First-principles data

Sn [Cmmm] / PBEsol+D3(BJ) (remark: doubtful: it relaxed to a cell whose proportions differ from the given one's by over 8%) / cell volume: 53.46 Å³ / number of atoms in the cell: 2
hexagonal ZrSi$_2$ [P6$_4$22, No. 181] / r2SCAN / volume of the conventional unit cell: 149.6 Å³ / number of formula units Z: 3
triclinic C$_{10}$H$_{13}$N$_3$O$_3$ [P$\bar{1}$, No. 2] / r2SCAN+rVV10 / unit cell volume: 491.8 Å³ / number of atoms in the cell: 58
trigonal Cu$_4$Ga$_3$Sn$_3$ [P3m1, No. 156] / r2SCAN / cell volume: 179.2 Å³ / number of atoms in the cell: 10
rhombohedral NaBi$_2$FeO$_6$ [R3, No. 146] / r2SCAN+U / conventional cell volume (hexagonal axes): 404.7 Å³ / number of formula units Z: 3
orthorhombic TaRuZnNi [Pmmm, No. 47] / BEEF-vdW / unit cell volume: 56.94 Å³ / number of atoms in the cell: 4 / volume per atom: 14.23 Å³
tetragonal TaNTe [P4/nmm, No. 129] / rVV10 / unit cell volume (Z = 2): 117.8 Å³
Sr2FeMoO6 [C2/m] / r2SCAN+U / unit-cell volume: 250.2 Å³ / number of atoms in the cell: 20 / volume per atom: 12.51 Å³
Ni2O3 [Fddd] / r2SCAN+U / cell volume (80 atoms): 772.8 Å³
HgPbSSe [Pmm2] / LDA / volume of the conventional unit cell: 121.9 Å³ / number of atoms in the cell: 4 / volume per atom: 30.48 Å³
orthorhombic IrAsTe [Pmn2$_1$, No. 31] / PBEsol / cell volume V (6 atoms): 121.9 Å³ / volume per atom: 20.31 Å³
ScCr3As3 [P4/nmm] / r2SCAN+rVV10 / unit cell volume (Z = 2): 252.7 Å³
orthorhombic BiNbO$_4$ [Pnna, No. 52] / r2SCAN / unit cell volume: 336.0 Å³ / number of atoms in the cell: 24
hexagonal ZnMn$_2$N$_2$ [P6$_3$/mmc, No. 194] / r2SCAN / unit-cell volume: 117.5 Å³ / number of atoms in the cell: 10
hexagonal Ti$_3$NiIr$_2$Al$_3$ [P$\bar{6}$2m, No. 189] / r2SCAN / unit cell volume: 132.3 Å³ / number of formula units Z: 1
akimotoite (MgSiO$_3$) [R$\bar{3}$, No. 148] / PBE / conventional cell volume (hexagonal axes): 271.8 Å³ / number of formula units Z: 6